Computed values

Zn$_3$Mg$_2$Si$_4$P$_9$ (C2, monoclinic) by r2SCAN => volume of the conventional unit cell 714.6 Å³, number of atoms in the cell 36
PtCu2Al2 (C2/m) by r2SCAN => volume of the conventional unit cell (Z = 2) 133.0 Å³
Na2Mn3VO8 (R-3m) by PBEsol => volume of the conventional unit cell (hexagonal axes) 448.5 Å³, number of formula units Z 3
Sc$_3$PN (Cmcm, orthorhombic) by r2SCAN => volume of the conventional unit cell (Z = 4) 315.4 Å³, volume per atom 15.77 Å³
Ir$_8$Hf$_3$Mg$_4$Sc (Pm$\bar{3}$m, cubic) by r2SCAN => volume of the conventional unit cell (Z = 1) 254.4 Å³, volume per atom 15.90 Å³
Zn2FeScO5 (P3m1) by r²SCAN+U => volume of the conventional unit cell 208.1 Å³, number of atoms in the cell 18
L12 trinickel silicide by vdW-DF-C09 => volume of the conventional unit cell (4 atoms) 41.76 Å³
NiMnTaTi (F$\bar{4}$3m, cubic) by OFR2 => volume of the conventional unit cell (16 atoms) 216.5 Å³
CuPtMo (P$\bar{6}$m2, hexagonal) by HSE06 => volume of the conventional unit cell (Z = 1) 41.95 Å³
AuRhSr$_3$Ba (Pmm2, orthorhombic) by r2SCAN => volume of the conventional unit cell (Z = 1) 214.0 Å³, volume per atom 35.67 Å³
Hg$_2$MgSr (Fm$\bar{3}$m, cubic) by PBEsol => volume of the conventional unit cell 401.8 Å³, number of formula units Z 4, volume per atom 25.11 Å³
Mo$_2$O$_{11}$P$_2$ (P2$_1$/m, monoclinic) by r2SCAN => volume of the conventional unit cell 799.2 Å³, number of formula units Z 4
SnZnBa (P6$_3$/mmc, hexagonal) by r2SCAN => volume of the conventional unit cell (6 atoms) 190.2 Å³
GeSiO$_4$ (P2$_1$/c, monoclinic) by PBEsol => volume of the conventional unit cell 96.21 Å³, number of formula units Z 2
cupric oxide (CuO) (P6$_3$/mmc, hexagonal) by r²SCAN+rVV10 => volume of the conventional unit cell 145.6 Å³, number of atoms in the cell 12, volume per atom 12.14 Å³
Al$_3$W$_3$NbTa$_2$Ti$_3$ (Imm2, orthorhombic) by r2SCAN => volume of the conventional unit cell 393.0 Å³, number of atoms in the cell 24